Simulation summary

When the (0001) surface of AlB2 (P6/mmm) (ending in half a plane of Al over 2 B) is calculated with r²SCAN, the work function is 4.85 eV.